We ran DFT-r2SCAN on Ni5CaSb3 (space group Cmcm, #63) and found that its calcium 3d density of states at the Fermi energy per eV per calcium atom is 0.31, its nickel 3d density of states at the Fermi energy per eV per nickel atom is 0.57, its antimony 5s density of states at the Fermi energy per eV per antimony atom is 0.032 and its antimony 5p density of states at the Fermi energy per eV per antimony atom is 0.34.
We ran DFT-r2SCAN on Ca3Ni2Pd7 (space group R-3m) and found that its calcium 3d density of states at the Fermi energy per eV per calcium atom is 0.14, its nickel 3d density of states at the Fermi energy per eV per nickel atom is 0.98 and its palladium 4d density of states at the Fermi energy per eV per palladium atom is 0.38.
We ran DFT-r2SCAN on Ag2NaF4 (space group I4_1/amd, #141) and found that its silver 4d density of states at the Fermi energy per eV per silver atom is 0.47 and its fluorine 2p density of states at the Fermi energy per eV per fluorine atom is 0.13.
When ZrTiAs2 (space group P63mc) is calculated with DFT-r2SCAN, the zirconium 4d density of states at the Fermi energy per eV per zirconium atom is 0.53, the titanium 3d density of states at the Fermi energy per eV per titanium atom is 0.95, the arsenic 4s density of states at the Fermi energy per eV per arsenic atom is 0.003 and the arsenic 4p density of states at the Fermi energy per eV per arsenic atom is 0.042.